formula, space group, system, functional, remark, surface energy σ [J m-2]
trilithium hexafluoroferrate (Li3FeF6), R-3, (10-10) facet, r2SCAN, -, 0.46
Sr3Al2P4, C2/c, (001) surface, r2SCAN, -, 0.74
HgAsP, R3m, "(11-20) facet, 3.5 Å thick film", PBEsol, -, 0.45
TaZrN, P4/nmm, (210) facet, PBEsol, -, 2.48
Mo6W3Nb, P2_1/m, "(010) facet, 8.9 Å thick film", r2SCAN, -, 3.12
CuPtZr4, P4/mmm, "(110) facet, 4.6 Å thick film", HSE06, doubtful: it includes the strain energy of another functional's geometry, 1.75
Pt8Zn, P-3m1, (10-13) surface, r2SCAN, -, 1.79
MnMoZr2Ge2, P-4m2, (111) facet, r2SCAN, -, 1.75
BaPtTaO6, P312, "(0001) surface, ending in half a plane of Ba over 3 O", r2SCAN, -, 0.75
LaMg8Al4, I4/mmm, (101) surface, r2SCAN, -, 0.81
ordered GeSe0.75S0.25, Pmn2_1, "(010) facet, Ge2Se2 termination above Ge2SeS", r2SCAN, -, 0.17
Co15Fe2La2, R-3m, (01-12) facet, r2SCAN, -, 1.94
Sn4HgCa23O32, Cmmm, (001) facet, r2SCAN, -, 0.80
ordered Mg0.5Hg0.5S, I-42d, (110) facet, r2SCAN+rVV10, -, 0.56
lutetium oxysulphide (Lu2O2S), P-3m1, (01-11) facet, r2SCAN, -, 0.87
α-Ca2SiO5H2, -, "(100) facet, H termination above O, O (out of SiO), Si (out of SiO), Ca, O, OH and O", r2SCAN, -, 0.75